First-principles data

Task: estimate the MACE-MPA-0 (machine-learned potential) result for HfY2MgO6 (space group R-3).
Answer: unit cell volume (hexagonal axes) 387.3 Å³, number of atoms in the cell 30 and volume per atom 12.91 Å³

Task: estimate the r2SCAN+rVV10 result for ZnCdCs2Cl6 (space group Fm-3m).
Answer: unit cell volume 1056 Å³ and number of formula units Z 4

Task: estimate the DFT-r2SCAN result for Zn4Cu2PdYb2 (space group C2/m).
Answer: unit cell volume (Z = 2) 298.3 Å³

Q: What does SevenNet-l3i5 (machine-learned potential) give for NiPt2Zr3 (space group P21/m)?
A: The unit cell volume is 223.3 Å³, the number of formula units Z is 2 and the volume per atom is 18.61 Å³.

Q: What does MACE-MPA-0 (machine-learned potential) give for CuHg3 (space group Pm-3m)?
A: The unit cell volume (Z = 1) is 82.91 Å³.

Task: estimate the DFT-HSE06 result for ScLa2Y (space group I-4m2).
Answer: unit cell volume (8 atoms) 270.1 Å³ and volume per atom 33.76 Å³

Task: estimate the DFT-r2SCAN result for Ir7ZnSr24O48 (space group P-1).
Answer: unit cell volume (80 atoms) 1129 Å³

Q: What does optB86b-vdW give for Li2SmErTe4 (space group R-3m)?
A: The unit cell volume (hexagonal axes, 24 atoms) is 681.4 Å³ and the volume per atom is 28.39 Å³.

Q: What does DFT-r2SCAN give for Sr2In2O2Te3 (space group C2/m)?
A: The unit cell volume (18 atoms) is 470.0 Å³.

Q: What does Tersoff (force field) give for hexagonal-diamond Ge (space group P63/mmc)?
A: The unit cell volume (4 atoms) is 90.50 Å³.

Task: estimate the DFT-PBE result for Cu3Mg3P4 (space group P-43m).
Answer: unit cell volume 181.4 Å³, number of formula units Z 1 and volume per atom 18.14 Å³

Q: What does SOGGA give for HgNaLiF6 (space group P312)?
A: The unit cell volume (Z = 1) is 114.9 Å³.

Q: What does PET-OMat-S (machine-learned potential) give for SnPbSe2 (space group R-3m)?
A: The unit cell volume (hexagonal axes) is 346.8 Å³ and the number of atoms in the cell is 12.

Task: estimate the DFT-PBE result for CdZn2O3 (space group P3m1).
Answer: unit cell volume (Z = 2) 164.6 Å³

Task: estimate the OFR2 result for TaW2Al6 (space group C222).
Answer: unit cell volume (Z = 2) 279.1 Å³

Q: What does DFT-r2SCAN give for RuOsSb4 (space group P2/m)?
A: The unit cell volume is 129.5 Å³ and the number of formula units Z is 1.

Task: estimate the r2SCAN+U result for Ni2Ba3O5 (space group C2).
Answer: unit cell volume (Z = 2) 334.2 Å³ and volume per atom 16.71 Å³

Task: estimate the r2SCAN+rVV10 result for Eu2SiSe4 (space group P21/m).
Answer: unit cell volume 369.9 Å³ and number of formula units Z 2

Q: What does MACE-MPA-0 (machine-learned potential) give for Mo3Nb6Zr2Hf (space group Cmmm)?
A: The unit cell volume is 443.6 Å³, the number of formula units Z is 2 and the volume per atom is 18.48 Å³.

Task: estimate the r2SCAN+rVV10 result for Ag2P2O7 (space group C2/m).
Answer: unit cell volume 273.4 Å³, number of formula units Z 2 and volume per atom 12.43 Å³

Task: estimate the BEEF-vdW result for Co2Ni (space group Fd-3m).
Answer: unit cell volume (Z = 8) 280.7 Å³

Q: What does r2SCAN+rVV10 give for Li2ZnSnSe4 (space group Pc)?
A: The unit cell volume is 391.0 Å³ and the number of formula units Z is 2.

Task: estimate the DFT-r2SCAN result for La3Mg4Rh4 (space group Immm).
Answer: unit cell volume 475.0 Å³, number of atoms in the cell 22 and volume per atom 21.59 Å³

Task: estimate the DFT-r2SCAN result for Al2PSb (space group I-42d).
Answer: unit cell volume 393.0 Å³ and number of formula units Z 4